Computed values

Compound & Space group & Case & Method & Index of refraction (n) & Refractive index anisotropy (Δn) & experiment \\
\hline
Ir$_5$Ta$_9$O$_{30}$ & C2, No. 5 & - & r2SCANh, of the electrons alone, at long wavelengths & 2.482 & 0.254 & - \\
wurtzite CdS & P63mc & on the r2SCAN+rVV10 structure & r2SCAN with spin-orbit coupling, by independent particles and with the shift to HSE06's gap, at 589 nm & 2.47 & 0.00268 & refractive index 2.506 (wurtzite, at 589 nm, 293 K), size of the birefringence 0.023 (hexagonal, at 589 nm) \\